Simulation summary

DFT (PBEsol) run on SrTa2Sb2O9 [Fmm2] finished: magnetic moment = 0.00 μB per formula unit